First-principles data

- rhombohedral ordered Zr0.75Ti0.25Se2 (R-3m): r2SCAN+rVV10 volume 25.5 Å³/atom
- orthorhombic Ag5Ga3 (Pmm2): r2SCAN meta-GGA states at the Fermi level 0.26 per eV per atom
- orthorhombic MnNi4Pt5 (Pmmm): r2SCAN meta-GGA field gradient Vzz (Mn) -1.54 ×10²¹ V/m², quadrupole coupling size (Mn) 12.3 MHz, highest NQR line (Mn) 3.67 MHz
- monoclinic CaLa2TiO6 (P2_1/c), (010)-oriented surface, O-terminated, with O and LaO beneath: r2SCAN meta-GGA surface energy 0.99 J/m2